Computed values

crystal & space group & method & result \\
\hline
monoclinic LaInO$_3$ & P2$_1$/m, No. 11 & r2SCAN meta-GGA & mean on-site interatomic force constant (IFC) for La 178 N/m; mean on-site interatomic force constant (IFC) for In 292 N/m; mean on-site interatomic force constant (IFC) for O 154 N/m \\
orthorhombic perovskite DyCoO$_3$ & - & r²SCAN+U & mean on-site interatomic force constant (IFC) for Dy 248 N/m; mean on-site interatomic force constant (IFC) for Co 431 N/m; mean on-site interatomic force constant (IFC) for O 229 N/m \\
triclinic Co$_2$B$_2$O$_5$ & P-1, No. 2 & r²SCAN+U & mean on-site interatomic force constant (IFC) for Co 173 N/m; mean on-site interatomic force constant (IFC) for B 620 N/m; mean on-site interatomic force constant (IFC) for O 357 N/m \\
β-NaAlO$_2$ & - & r2SCAN meta-GGA & mean on-site interatomic force constant (IFC) for Na 64 N/m; mean on-site interatomic force constant (IFC) for Al 465 N/m; mean on-site interatomic force constant (IFC) for O 270 N/m \\